{"compound": "CuZn(110) deposited on niobium pentoxide (100)", "method": "r2SCAN+rVV10", "interfacial distance [Å]": 2.15}
{"compound": "platinum(001) deposited on Al-terminated lithium aluminate (101)", "method": "r2SCAN+rVV10", "interfacial distance [Å]": 1.75}
{"compound": "gold(001) deposited on BaO-terminated barium zirconate (001)", "method": "r2SCAN+rVV10", "interfacial distance [Å]": 2.67}
{"compound": "rhodium(111) deposited on vanadium pentoxide (001)", "method": "r2SCAN+rVV10", "interfacial distance [Å]": 1.90}
{"compound": "rhenium(0001) deposited on zinc tungstate (010)", "method": "r2SCAN+rVV10", "interfacial distance [Å]": 2.01}
{"compound": "Au(001) on GaN(11−20) (wurtzite structure)", "method": "r2SCAN+rVV10", "interfacial distance [Å]": 1.96}
{"compound": "tungsten(110) deposited on lithium tantalate (11−20)", "method": "r2SCAN+rVV10", "interfacial distance [Å]": 1.43}
{"compound": "iridium(111) deposited on corundum-structured alumina(11−20)", "method": "r2SCAN+rVV10", "interfacial distance [Å]": 1.97}